[PET-MAD-S 1.6 (machine-learned potential)] RbRhS2 (space group R-3m): volume = 21 Å³/atom